Cu2CdSiSeS3 in Cm was studied in r2SCAN, where its electron mass (at 16° from a) equals 0.20 m_e, its electron mass (along b) equals 0.20 m_e and its electron mass (at 16° from the normal to the ab plane) equals 0.22 m_e.